Calculated properties

InCsS2 (space group C2/c) was studied in r2SCAN+rVV10, where its shear modulus equals 12 GPa and its Young's modulus equals 32 GPa.
Within HSE06 hybrid DFT, CdCa2TeO6 (space group R3) (remark: doubtful: it includes the strain energy of another functional's geometry) is found to have a formation energy of -2.0 eV/atom.
Zn2Ge2As3P (space group C2) was studied in r2SCAN meta-GGA (remark: without LO-TO splitting), where its highest zone-center phonon equals 359 cm-1.
a hexagonal Cr2AlC(0001)/rhombohedral NiTiO3(0001) stack was studied in r2SCAN+rVV10, where its shortest distance across equals 1.91 Å.